DFT results

BiNiO3 (R3) / r2SCAN+U / specific heat at constant volume at 298 K: 0.325 J g⁻¹ K⁻¹
alpha-Bi2O3 / r2SCAN meta-GGA / specific heat at constant volume at 298 K: 0.230 J g⁻¹ K⁻¹
ordered Cs0.4Li0.6I (C2/m) / r2SCAN+rVV10 / specific heat at constant volume at 298 K: 0.260 J g⁻¹ K⁻¹
Sn2GeF6 (P-1) / r2SCAN meta-GGA / specific heat at constant volume at 298 K: 0.477 J g⁻¹ K⁻¹
BaLaAlO4 (P212121) / r2SCAN meta-GGA / specific heat at constant volume at 298 K: 0.377 J g⁻¹ K⁻¹
LaZn3As3 (Pnma) / r2SCAN meta-GGA / specific heat at constant volume at 298 K: 0.299 J g⁻¹ K⁻¹
BaZnV2O7 (P21/c) / r2SCAN meta-GGA / specific heat at constant volume at 298 K: 0.494 J g⁻¹ K⁻¹
Cs2Sr2BiSb (P4mm) / r2SCAN+rVV10 / specific heat at constant volume at 298 K: 0.191 J g⁻¹ K⁻¹
CuBe2GaTe4 (I-42m) / r2SCAN+rVV10 / specific heat at constant volume at 298 K: 0.271 J g⁻¹ K⁻¹
Ca6N2Se3 (R-3c) / r2SCAN meta-GGA / specific heat at constant volume at 298 K: 0.490 J g⁻¹ K⁻¹
K2Na(CO3)(HCO3)·2H2O (Pnma) / r2SCAN+rVV10 / specific heat at constant volume at 298 K: 0.986 J g⁻¹ K⁻¹
LaLuO3 (R-3) / r2SCAN meta-GGA / specific heat at constant volume at 298 K: 0.291 J g⁻¹ K⁻¹
Ca2Mo3O8 (P-1) / r2SCAN+U / specific heat at constant volume at 298 K: 0.504 J g⁻¹ K⁻¹
BaV2F12 (C2) / r2SCAN+rVV10 / specific heat at constant volume at 298 K: 0.640 J g⁻¹ K⁻¹
CsCrP2S7 (C2) / r2SCAN meta-GGA / specific heat at constant volume at 298 K: 0.497 J g⁻¹ K⁻¹
ZnSn(BO3)2 (R-3) / r2SCAN meta-GGA / specific heat at constant volume at 298 K: 0.516 J g⁻¹ K⁻¹